{"formula": "Y2Mn2Ga2B", "sg": "C2/m", "xc": "PET-OMat-S (machine-learned potential)", "unit cell volume [Å³]": 243.0, "number of atoms in the cell": 14}
{"formula": "CdSnO2", "sg": "P4mm", "xc": "rev-vdW-DF2", "unit cell volume [Å³]": 69.61, "number of formula units Z": 1, "volume per atom [Å³]": 17.40}
{"formula": "TaRuSb", "sg": "F-43m", "xc": "rev-vdW-DF2", "cell volume (Z = 4) [Å³]": 233.8}
{"formula": "orthorhombic La2CuSi2 (lanthanum copper silicide)", "sg": "Cmcm", "xc": "DFT-PBEsol", "cell volume (20 atoms) [Å³]": 444.2}
{"formula": "monoclinic C10H2I2O2S2", "sg": "P2_1/c", "xc": "CHGNet 0.3.0+D3(BJ) (machine-learned potential)", "unit cell volume (36 atoms) [Å³]": 552.3, "volume per atom [Å³]": 15.34}
{"formula": "orthorhombic Ba2CuS3 (barium copper sulfide)", "sg": "Immm", "xc": "DFT-r2SCAN", "unit cell volume [Å³]": 323.4, "number of formula units Z": 2}
{"formula": "tetragonal TiSiC2", "sg": "P-4m2", "xc": "DFT (LDA)", "unit-cell volume (8 atoms) [Å³]": 91.11}
{"formula": "monoclinic Ag3(AsF6)Cl2", "sg": "C2/m", "xc": "DFT-r2SCAN", "cell volume V (Z = 2) [Å³]": 414.2}
{"formula": "Mn6GaGe", "sg": "P4/mmm", "xc": "revTPSS", "unit cell volume (Z = 1) [Å³]": 96.96, "volume per atom [Å³]": 12.12}
{"formula": "Al3InSb4", "sg": "Pm-3m", "xc": "DFT-PBEsol", "cell volume V [Å³]": 193.8, "number of formula units Z": 1}
{"formula": "hexagonal Ti-In compound Ti2In", "sg": "P6_3/mmc", "xc": "AM05", "volume of the unit cell [Å³]": 107.3, "number of formula units Z": 2}
{"formula": "Cs3In5Si4O14", "sg": "P-6m2", "xc": "r2SCANh", "unit cell volume (Z = 1) [Å³]": 398.1}